First-principles data

BaNi2Ge2 (I4/mmm)
functional: r2SCAN meta-GGA
reflectance (450 nm): 37 %
reflectance (550 nm): 40 %
reflectance (633 nm): 55 %
reflectance (650 nm): 58 %

MoMnSb (F-43m)
functional: r2SCAN meta-GGA
reflectance (450 nm): 47 %
reflectance (550 nm): 50 %
reflectance (633 nm): 51 %
reflectance (650 nm): 52 %

ScHfZn4 (F-43m)
functional: r2SCAN meta-GGA
reflectance (450 nm): 42 %
reflectance (550 nm): 60 %
reflectance (633 nm): 65 %
reflectance (650 nm): 65 %

BaPdIn (C2/m)
functional: r2SCAN meta-GGA
reflectance (450 nm): 46 %
reflectance (550 nm): 55 %
reflectance (633 nm): 59 %
reflectance (650 nm): 61 %

TiNbMoCo (F-43m)
functional: r2SCAN meta-GGA
reflectance (450 nm): 63 %
reflectance (550 nm): 65 %
reflectance (633 nm): 60 %
reflectance (650 nm): 59 %

La2Cu2P3 (C2/m)
functional: r2SCAN meta-GGA
reflectance (450 nm): 42 %
reflectance (550 nm): 44 %
reflectance (633 nm): 41 %
reflectance (650 nm): 42 %

CaRhSi3 (I4mm)
functional: r2SCAN meta-GGA
reflectance (450 nm): 51 %
reflectance (550 nm): 53 %
reflectance (633 nm): 63 %
reflectance (650 nm): 63 %

YMgAg (P-62m)
functional: r2SCAN meta-GGA
reflectance (450 nm): 58 %
reflectance (550 nm): 66 %
reflectance (633 nm): 66 %
reflectance (650 nm): 66 %

Ag5Al (P-62m)
functional: r2SCAN meta-GGA
reflectance (450 nm): 79 %
reflectance (550 nm): 82 %
reflectance (633 nm): 87 %
reflectance (650 nm): 88 %

Sr2Pt3AgZn4 (P-4m2)
functional: r2SCAN meta-GGA
reflectance (450 nm): 51 %
reflectance (550 nm): 64 %
reflectance (633 nm): 65 %
reflectance (650 nm): 64 %

Ca2MgIr3 (P63/mmc)
functional: r2SCAN meta-GGA
reflectance (450 nm): 56 %
reflectance (550 nm): 58 %
reflectance (633 nm): 62 %
reflectance (650 nm): 62 %

Ti2Cu3Al3 (Pmmm)
functional: r2SCAN meta-GGA
reflectance (450 nm): 43 %
reflectance (550 nm): 44 %
reflectance (633 nm): 47 %
reflectance (650 nm): 48 %

Ba3Sr2Al5Sn (P-6m2)
functional: r2SCAN meta-GGA
reflectance (450 nm): 49 %
reflectance (550 nm): 50 %
reflectance (633 nm): 51 %
reflectance (650 nm): 50 %

SrPdGa (Pbcm)
functional: r2SCAN meta-GGA
reflectance (450 nm): 56 %
reflectance (550 nm): 62 %
reflectance (633 nm): 62 %
reflectance (650 nm): 61 %

BaSrCa2In2 (P-3m1)
functional: r2SCAN meta-GGA
reflectance (450 nm): 37 %
reflectance (550 nm): 56 %
reflectance (633 nm): 59 %
reflectance (650 nm): 58 %

CaLaY2In4 (R-3m)
functional: r2SCAN meta-GGA
reflectance (450 nm): 62 %
reflectance (550 nm): 62 %
reflectance (633 nm): 60 %
reflectance (650 nm): 60 %